cubic YNi₂(110) deposited on orthorhombic ScAlO₃(100); r2SCAN+rVV10; shortest interatomic distance across the interface 1.92 Å; interfacial dipole energy 0.698 eV
ZrAl₈C₇ (space group No. 166); r²SCAN; average second-order on-site IFC of Zr atoms 219 N/m; average second-order on-site IFC of Al atoms 254 N/m; average second-order on-site IFC of C atoms 275 N/m
KMn(CO₃)F (space group No. 188); r2SCAN+U shifted to the HSE06 gap; refractive index n (λ → ∞) 1.57; high-frequency relative permittivity 2.45; RI at 589 nm 1.58; Δn(λ → ∞) 0.113; birefringence at 589 nm 0.119; νd 61
Sn₄SSe₃ (space group No. 47), at the lattice parameters of Pb₄SSe₃; HSE; lowest ω_opt(Γ) (< 0 if imaginary) -129.1 cm^-1
SrPdAgGe₂ (space group No. 119); r²SCAN; hyperbolic bandwidth 0.00 eV; mean ε2 over 800–2500 nm (interband only, no Drude term) 16
TaNi₂Te₂ (space group No. 62); r2SCAN+rVV10; exfoliation energy 23.1 meV/Å^2; E_exf per atom 53 meV atom⁻¹; Fermi-level DOS of the isolated layer 0.42 per eV per atom; work function W of the 2D sheet 4.47 eV; monolayer thickness between outermost atomic centers 5.45 Å
FeCo4Mn (space group P6/mmm), +2.4% uniaxial strain along [0001]; GGA-PBEsol (remark: doubtful); cell volume per atom 10.8 Å3/atom
Rb2Ba2IrO6 (space group C2/m); r²SCAN; energy above hull (E_hull) 56 meV atom⁻¹; atomization energy per atom 4.51 eV/atom; crystallographic density Dx 5.38 g/cc; ΔEf with SOC -1.817 eV/atom
Ag₂Ga₅Al₅ (space group No. 12); r²SCAN; bare plasma frequency ωpl 7.09 eV; root-mean-square Fermi velocity 9.81 ×10⁵ m/s; product of electrical resistivity ρ and carrier mean free path λ 10.3 ×10⁻¹⁶ Ω m²; min. plasma freq. 5.48 eV; largest principal value of ωp 8.98 eV; ρλ along the most favorable axis 7.08 ×10⁻¹⁶ Ω m²
Fe₄O₃F₅ (space group No. 63); r2SCAN+U; F rms displacement from equilibrium along a, ⟨u_a²⟩^(1/2), at 298 K 0.090 Å; √⟨u_b²⟩ of F at 298 K 0.108 Å; root-mean-square displacement of fluorine along the c axis at 298 K 0.089 Å
Ti5Sn3 (space group P63/mcm); DFT-LDA; total magnetic moment per atom 0.00 μ_B/atom
Sr₃BN₃ (space group No. 176); HSE; theoretical band gap 1.59 eV
Ag₂HgSI₂ (space group No. 36), holes; r2SCAN + SOC; Seebeck coefficient at 300 K and a carrier concentration of 1e+18 cm⁻³ 570 μV K⁻¹; Seebeck coefficient at 300 K and a carrier concentration of 1e+19 cm⁻³ 373 μV K⁻¹; Seebeck coefficient at 300 K and a carrier concentration of 1e+20 cm⁻³ 188 μV K⁻¹; Seebeck coefficient at 300 K and a carrier concentration of 1e+21 cm⁻³ 67 μV K⁻¹
Cu₂SbPS₈ (space group No. 5); r2SCAN+D3(BJ); average electron effective mass 0.97 m_e
B2 CoGa, under 15 GPa; vdW-DF3-opt2; density of states N(E) averaged over approximately EF ± 0.2 eV 0.653 states/eV per atom; avg. Fermi velocity vF 2.765 10⁵ m/s
Rb₄TeSe (space group No. 123); vdW-DF3-opt2; lowest ω_opt(Γ) (< 0 if imaginary) 50.76 cm^-1